{"formula": "Pb₂Pd(211) surface", "sg": "#140", "case": "Pd termination above Pb", "xc": "r²SCAN", "E_surf [J/m2]": 0.48}
{"formula": "SnTe3", "sg": "P4/mmm", "case": "(210) surface", "xc": "r2SCAN+rVV10", "E_surf [J/m2]": 0.33}